Calculated properties

1. cubic BaPd4Ge12 (No. 204): r2SCAN volume of the unit cell 663.7 Å³, number of formula units Z 2
2. ScAsTe (Pnma): r2SCAN volume of the unit cell 294.5 Å³, number of formula units Z 4
3. NaCuO2 (C2/m): r2SCAN+D3(BJ)-ATM volume of the unit cell (Z = 2) 89.39 Å³, volume per atom 11.17 Å³
4. MgHf4N5 (I4/m): MACE-MPA-0 (machine-learned potential) volume of the unit cell (20 atoms) 227.2 Å³
5. orthorhombic GaAl2B2P4N (No. 44): PBEsol volume of the unit cell 291.9 Å³, number of atoms in the cell 20
6. orthorhombic TaVNbWO8 (No. 44): PET-MAD-S 1.6 (machine-learned potential) volume of the unit cell 264.9 Å³, number of formula units Z 2
7. tetragonal Rb2PbCdCl6 (No. 123): PBEsol volume of the unit cell 317.0 Å³, number of formula units Z 1
8. orthorhombic ZnIn2GeN4 (No. 31): r2SCAN volume of the unit cell (16 atoms) 214.9 Å³, volume per atom 13.43 Å³
9. tetragonal TiRuO4 (No. 123): r2SCAN volume of the unit cell (6 atoms) 55.38 Å³, volume per atom 9.230 Å³
10. Rb3Fe2GaO6 (P21): r2SCAN volume of the unit cell (48 atoms) 794.9 Å³
11. trigonal In6SbAs2P3 (No. 157): GFN1-xTB (tight binding) volume of the unit cell (Z = 1) 337.3 Å³
12. tetragonal LiAgGa2Se4 (No. 82): N12 volume of the unit cell 381.4 Å³, number of formula units Z 2
13. cubic CoPt3 (No. 221): vdW-DF-cx volume of the unit cell 56.64 Å³, number of formula units Z 1
14. orthorhombic Co3MnO8 (No. 65): r2SCAN volume of the unit cell (24 atoms) 208.3 Å³
15. orthorhombic Rb2CdO2 (No. 72): r2SCANh volume of the unit cell (Z = 4) 422.4 Å³
16. tetragonal Ca2ZrHfO6 (No. 123): SevenNet-l3i5 (machine-learned potential) volume of the unit cell 141.2 Å³, number of formula units Z 1
17. monoclinic Mo6Ni3GaN2 (No. 5): r2SCAN volume of the unit cell 1773 Å³, number of atoms in the cell 144
18. orthorhombic Ba3(BH4)3(BO3) (No. 36): r2SCAN volume of the unit cell (88 atoms) 1156 Å³
19. PdPtNi2GeSi (P4mm): r2SCAN volume of the unit cell (Z = 1) 78.31 Å³, volume per atom 13.05 Å³
20. hexagonal Ni3Ge2 (No. 187): PBEsol volume of the unit cell (Z = 1) 63.18 Å³
21. monoclinic TiWGe2Si2 (No. 5): PET-OMat-S (machine-learned potential) volume of the unit cell 177.2 Å³, number of formula units Z 2
22. Pt2AuCu (R-3m): r2SCAN volume of the unit cell (hexagonal axes) 179.9 Å³, number of formula units Z 3
23. triclinic ZnGa3ON3 (No. 1): r2SCAN+rVV10 volume of the unit cell 365.4 Å³, number of atoms in the cell 32, volume per atom 11.42 Å³
24. monoclinic Ca4SnGeTe6 (No. 12): vdW-DF2 volume of the unit cell 832.2 Å³, number of formula units Z 2